Calculated properties

LiGaSe2 [Pna21] by rVV10 → formation energy -0.9 eV/atom
PdAuSn(1 1 0) surface [I4mm], 12.5 Å film by LDA → density of states within about 0.2 eV of the Fermi level 0.320 states/eV per atom
HfZr2Rh3 [P-3m1] by r²SCAN → net magnetic moment 0.0 μB/atom
Bi2TeSe2 [R3m] by r²SCAN + SOC (remark: The undoped crystal's own electrons and holes change the coefficient by 10 μV/K or more up to 10¹⁸ per cm³ at 300 K, up to 10¹⁹ at 600 K and up to 10²⁰ at 900 K, and the second set's often at heavier doping and lower temperature too. Those values, of which some even have their sign reversed, hang on the gap, and on giving electrons and holes the same relaxation time. r2SCAN usually makes a gap too narrow. HSE06 gives these bands a gap of 0.05 eV) → undoped conductivity over relaxation time (a, 300 K) 0.30 ×10¹⁸ per Ω m s, undoped conductivity over relaxation time (a, 600 K) 1.7 ×10¹⁸ per Ω m s, undoped conductivity over relaxation time (a, 900 K) 4.4 ×10¹⁸ per Ω m s, undoped conductivity over relaxation time (c, 300 K) 0.078 ×10¹⁸ per Ω m s, undoped conductivity over relaxation time (c, 600 K) 0.43 ×10¹⁸ per Ω m s, undoped conductivity over relaxation time (c, 900 K) 1.1 ×10¹⁸ per Ω m s
Ta4Al2CN(11-20) surface [P-3m1], 4.5 Å film by PBEsol → density of states within about 0.2 eV of the Fermi level 0.500 states/eV per atom
KBa2O6I [R-3] by GAM → onset of strong absorption (10 per μm) 4.192 eV, reflectance at 589 nm 10.76 %, refractive index at 589 nm 1.976, extinction coefficient at 589 nm 0.000, refractive index at 193 nm 2.460, extinction coefficient at 193 nm 0.566
Y8BSe4S3 [R-3m] by r²SCAN → states at the Fermi level per eV per atom of its element (Y 4d) 0.47, states at the Fermi level per eV per atom of its element (B 2p) 0.079, states at the Fermi level per eV per atom of its element (Se 4p) 0.061, states at the Fermi level per eV per atom of its element (S 3p) 0.042
CaNiF6 [R-3] by PBEsol+U → lowest optical phonon at the zone centre (negative if imaginary) 108.4 cm⁻¹, mean electronic relative permittivity 2.837, long-wavelength refractive index (mean over directions) 1.684